BiLaO<sub>2</sub>Te in No. 107 by r²SCAN => electronic permittivity 9.16, ionic permittivity 80.3, refractive index 3.03, birefringence 0.393, reflectance below the gap 0.253, electronic polarisability 18.6 Å³ per formula unit
Sr5Si2BrF in I4/mcm by r²SCAN => density 3.43 g/cm³, cohesive energy 3.61 eV/atom, states at Fermi level 0.013 per eV per atom
ZnTeF6 in R-3 by r²SCAN => electrons per atom (filled shells, F 2p) 5.7, band centre from the valence band top (filled shells, F 2p) -4.12 eV
Ca<sub>2</sub>Ge<sub>7</sub>O<sub>16</sub> in No. 117, Ge self-interstitial by r²SCAN with HSE06 band edges (remark: further charges may be stable) => zero phonon line (hole capture at charge 0) 3.46 eV, relaxation energy (hole capture at charge 0) 1.43 eV, mean phonon energy (hole capture at charge 0) 49 meV, classical barrier to nonradiative capture (hole capture at charge 0) 0.72 eV, emission peak if radiative (hole capture at charge 0) 2.03 eV, emission width at 300 K (hole capture at charge 0) 0.72 eV
CuRhNiTi in No. 47 by r²SCAN => interband ε2 (0.5 eV) 11, interband ε2 (0.75 eV) 15, interband ε2 (1 eV) 25, interband ε2 (1.25 eV) 37, interband ε2 (1.5 eV) 47, interband ε2 (2 eV) 56
Cr<sub>3</sub>Zn<sub>2</sub>O<sub>8</sub> in No. 186 by r²SCAN+U => Curie temperature 155 K, mean field temperature 331 K, Curie Weiss temperature 331 K, magnon bandwidth 126 meV, spin wave stiffness 98 meV Å², exchange stiffness 1.7 pJ/m
AlGaNbTi in No. 47, (100) plane strained biaxially by +2% by HSE => lowest optical phonon at the zone centre (negative if imaginary) 169.0 cm⁻¹
NdCd(110) [Pm-3m]/IrSi(010) [Pnma] interface by r²SCAN+rVV10 => work of separation 3.16 J/m², shortest distance across 2.61 Å, contact potential -1.42 eV
fluorite-type niobium dihydride by r²SCAN (remark: metallic, and in good metals electrons carry most of the heat) => bulk over shear modulus 2.27, longitudinal sound speed 6.66 km/s, transverse sound speed 3.50 km/s, mean sound speed 3.92 km/s, Debye temperature 587 K, minimum lattice thermal conductivity 1.9 W/(m K)
AuCo<sub>2</sub>Sc<sub>4</sub> in No. 166 by r²SCAN => log moment slope with log volume 3.38, hydrostatic bulk modulus 82.6 GPa
Ba4Nb2WO12 in R3m by r²SCAN => rms displacement along one axis at 0 K (Ba) 0.036 Å, rms displacement along one axis at 0 K (Nb) 0.032 Å, rms displacement along one axis at 0 K (W) 0.028 Å, rms displacement along one axis at 0 K (O) 0.060 Å
GaNi<sub>2</sub>Ba in No. 166, (0001) slab, terminated by half a layer of Ba over Ni by r²SCAN => surface energy 0.79 J/m²
InPtPd<sub>6</sub> in No. 12 by r²SCAN => theoretical band gap 0.00 eV
RbHoS2 in R-3m by r²SCAN+rVV10 => rms displacement along one axis at 298 K (Rb) 0.120 Å, rms displacement along one axis at 298 K (Ho) 0.084 Å, rms displacement along one axis at 298 K (S) 0.090 Å
Ti<sub>2</sub>Ca<sub>3</sub>O<sub>7</sub> in No. 63 by r²SCAN => density 3.82 g/cm³, energy above competing phases 20 meV/atom, cohesive energy 6.35 eV/atom [lab value: Ti2Ca3O7 (Cmc21): density = 3.75 g/cm³ (annealed at 1200 C)]
NaNbO<sub>7</sub>Se<sub>2</sub> in No. 36 by r²SCAN+rVV10 => bulk over shear modulus 1.20, longitudinal sound speed 4.49 km/s, transverse sound speed 2.82 km/s, mean sound speed 3.11 km/s, Debye temperature 386 K, minimum lattice thermal conductivity 0.98 W/(m K)
FeTiO<sub>3</sub> (iron(II) titanate) in No. 1 by r²SCAN+U => bulk over shear modulus 2.78, longitudinal sound speed 7.59 km/s, transverse sound speed 3.75 km/s, mean sound speed 4.21 km/s, Debye temperature 570 K, minimum lattice thermal conductivity 1.7 W/(m K)
alpha-manganese orthogermanate by r²SCAN+U => shear modulus 47 GPa, Young's modulus 124 GPa
Ce<sub>3</sub>NaRb<sub>4</sub>Se<sub>8</sub> in No. 166 by r²SCAN+rVV10 => nearest neighbours (Ce–Se) 2.89 Å, nearest neighbours (Na–Se) 3.03 Å, nearest neighbours (Rb–Se) 3.36 Å
TiGe in No. 71 by r²SCAN => lowest optical phonon at the zone centre (negative if imaginary) -80.60 cm⁻¹
SnGe<sub>7</sub>Te<sub>8</sub> in No. 160 by r²SCAN+rVV10 and r²SCAN (remark: signs depend on the cell's orientation) => piezoelectric strain coefficient (d15) -129 pC/N, piezoelectric strain coefficient (d22) 42.0 pC/N, piezoelectric strain coefficient (d31) 12.8 pC/N, piezoelectric strain coefficient (d33) -60.2 pC/N
C<sub>4</sub>H<sub>12</sub>GaNO in No. 14 by r²SCAN+rVV10 => energy above hull 226 meV/atom, cohesive energy 3.87 eV/atom, density 1.63 g/cm³
alpha-aluminum oxide, C-C pair (C<sub>O</sub>–C<sub>O</sub>) by HSE (remark: C_O–C_O(+8) may not be converged; the host may rearrange around C_O–C_O(+8); C_O(+6) may not be converged; a level of C_O–C_O may be missing) => binding energy (positive if they attract) (Fermi level at the valence band's top) -6.62 eV
Y5Cu4In in P4/mmm by r²SCAN => volume 21.9 Å³ per atom
InAsTe<sub>3</sub> in No. 160 by r²SCAN+rVV10 => energy of formation -0.18 eV per atom
Pt<sub>2</sub>Ge in No. 129 by HSE => theoretical band gap 0.00 eV
4H-SiC(0001) covered by WGe<sub>2</sub> by r²SCAN with HSE06 band edges (remark: this method failed its lab check) => electron barrier 1.56 eV, hole barrier 1.58 eV
BAl<sub>4</sub>P<sub>4</sub>As in No. 82 by r²SCAN => bulk modulus 98 GPa
Ba3FeUS6 in R-3c, at 600 K by r²SCAN+rVV10 => lattice thermal conductivity (a) 0.77 W/(m K), lattice thermal conductivity (b) 0.77 W/(m K), lattice thermal conductivity (c) 1.0 W/(m K)
hcp titanium, dilute W solute by r²SCAN (remark: it replaces Ti) => heat of solution from its element 0.81 eV, heat of solution at saturation 0.92 eV, change of volume -2.4 Å³ per solute atom, strongest binding with a neighbouring vacancy 0.15 eV
Cu<sub>2</sub>Sb<sub>2</sub>S<sub>5</sub> in No. 12 by r²SCAN+rVV10 => bulk modulus 38 GPa
Al2CO in R-3m, electrons by r²SCAN+SOC => Seebeck coefficient at 300 K (doping 1e+18 per cm³) -348 μV/K, Seebeck coefficient at 300 K (doping 1e+19 per cm³) -164 μV/K, Seebeck coefficient at 300 K (doping 1e+20 per cm³) -46 μV/K